DFT results

Im-3m W(110) on P21212 As2SO6(001); r2SCAN+rVV10 (remark: this method failed a lab check: work of separation); ideal work of separation 1.62 J/m^2
Sr(10-11) [P6<sub>3</sub>/mmc] on AlN(10-10) [P6<sub>3</sub>mc]; r2SCAN+rVV10 (remark: this method failed a lab check: work of separation); ideal work of separation 1.53 J/m^2
Ta<sub>2</sub>AlC(0001) [P6<sub>3</sub>/mmc] on ZrMo<sub>2</sub>O<sub>8</sub>(001) [C2/c]; r2SCAN+rVV10 (remark: this method failed a lab check: work of separation); ideal work of separation 3.32 J/m^2
Cmcm V2B3(010) on Pmc21 AlGaN2(010) [wurtzite (10-10)]; r2SCAN+rVV10 (remark: this method failed a lab check: work of separation); ideal work of separation 3.02 J/m^2
MoN(10-10) [P6<sub>3</sub>mc] on ZrO<sub>2</sub>(001) [P4<sub>2</sub>/nmc]; r2SCAN+rVV10 (remark: this method failed a lab check: work of separation); ideal work of separation 2.52 J/m^2
BaPd(010) [Cmcm] on AlN(10-10) [P6<sub>3</sub>mc]; r2SCAN+rVV10 (remark: this method failed a lab check: work of separation); ideal work of separation 1.18 J/m^2
RhSi(110) [P2<sub>1</sub>3] on Pt<sub>3</sub>Si(10-1) [C2/m]; r2SCAN+rVV10; ideal work of separation 3.13 J/m^2; shortest interatomic distance across the interface 2.31 angstrom; contact potential difference Φ(RhSi) − Φ(Pt<sub>3</sub>Si) -0.163 eV
GeO<sub>2</sub>(100) [P4<sub>2</sub>/mnm] on LuTaO<sub>4</sub>(010) [P2/c]; r2SCAN+rVV10; ideal work of separation 0.25 J/m^2; shortest interatomic distance across the interface 2.58 angstrom; interface dipole potential step ΔV -0.03 eV
CuBr(100) [F-43m] on ZnSe(100) [F-43m], coincidence cell 2; r2SCAN+rVV10; work of separation W<sub>sep</sub> 1.37 J/m^2; shortest interatomic distance across the interface 2.32 angstrom; interfacial dipole shift -0.17 eV
Ti<sub>2</sub>AlC(0001) [P6<sub>3</sub>/mmc] on BaNbO<sub>3</sub>(100) [Pm-3m]; r2SCAN+rVV10; ideal work of separation 2.69 J/m^2; shortest interatomic distance across the interface 2.08 angstrom; contact potential difference Φ(Ti<sub>2</sub>AlC) − Φ(BaNbO<sub>3</sub>) 2.40 eV
TaS<sub>2</sub>(0001) [P6<sub>3</sub>/mmc] on ZrB<sub>12</sub>(111) [Fm-3m], coincidence cell 2; r2SCAN+rVV10; ideal work of separation 1.46 J/m^2; shortest interatomic distance across the interface 1.90 angstrom; contact potential difference Φ(TaS<sub>2</sub>) − Φ(ZrB<sub>12</sub>) 0.860 eV
Fm-3m BaF2(110) on Fm-3m PbSe(110), fit 3; r2SCAN+rVV10; ideal work of separation 0.387 J/m^2; shortest interatomic distance across the interface 2.40 angstrom; interface dipole potential step ΔV -1.25 eV
Imm2 Cu2GeTe3(101) on I41/amd GdVO4(100); r2SCAN+rVV10 (remark: this method failed a lab check: work of separation); ideal work of separation 0.639 J/m^2
F-43m GaP(110) on R-3m RbDyO2(10-14); r2SCAN+rVV10; ideal work of separation 0.674 J/m^2; shortest interatomic distance across the interface 1.92 angstrom; interface dipole potential step ΔV 3.17 eV
GdScO<sub>3</sub>(100) [Pnma] on ZnS(110) [F-43m]; r2SCAN+rVV10; ideal work of separation 1.23 J/m^2; shortest interatomic distance across the interface 1.98 angstrom; interface dipole potential step ΔV -1.27 eV
TiO(20-1) [C2/m] on Rb<sub>2</sub>P<sub>3</sub>(111) [Fmmm]; r2SCAN+rVV10 (remark: this method failed a lab check: work of separation); ideal work of separation 1.10 J/m^2
P-3m1 Ag2F(01-11) on Cc Cu2SiS3(010); r2SCAN+rVV10 (remark: this method failed a lab check: work of separation); ideal work of separation 1.07 J/m^2
film of Cu₂ZnGeS₄(001) (I4̄2m) on SnO(001) (P4/nmm); r2SCAN+rVV10; ideal work of separation 0.63 J/m^2; shortest interatomic distance across the interface 2.67 angstrom; interface dipole potential step ΔV 0.73 eV
ZnSiN<sub>2</sub>(010) [Pna2<sub>1</sub>] on GaP(110) [F-43m]; r2SCAN+rVV10; ideal work of separation 1.36 J/m^2; shortest interatomic distance across the interface 1.83 angstrom; interface dipole potential step ΔV 0.000944 eV
interface between Rh(111) and ZnTiO<sub>3</sub>(0001); r2SCAN+rVV10 (remark: this method failed a lab check: a work of adhesion's change between two substrates); ideal work of separation 1.32 J/m^2; effective work of adhesion min(W<sub>sep</sub>, 2γ_metal) 1.32 J/m^2; wetting angle 120 degrees
ZrSe<sub>2</sub>(0001) [P-3m1] on DyCl<sub>3</sub>(021) [Cmcm]; r2SCAN+rVV10; ideal work of separation 0.14 J/m^2; shortest interatomic distance across the interface 3.56 angstrom; interface dipole potential step ΔV 0.03 eV
PtF<sub>4</sub>(100) [Fdd2] on SrGa<sub>4</sub>O<sub>7</sub>(100) [C2/c], coincidence cell 2; r2SCAN+rVV10; ideal work of separation 1.25 J/m^2; shortest interatomic distance across the interface 1.96 angstrom; interface dipole potential step ΔV 4.04 eV
LiF(100) [Fm-3m] on LiBr(100) [Fm-3m], coincidence cell 2; r2SCAN+rVV10; ideal work of separation 0.218 J/m^2; shortest interatomic distance across the interface 1.96 angstrom; interface dipole potential step ΔV -1.22 eV
P21/c MoO2(10-1) on P63/mmc La(0001); r2SCAN+rVV10; ideal work of separation 3.41 J/m^2; shortest interatomic distance across the interface 2.25 angstrom; contact potential difference Φ(MoO<sub>2</sub>) − Φ(La) 1.40 eV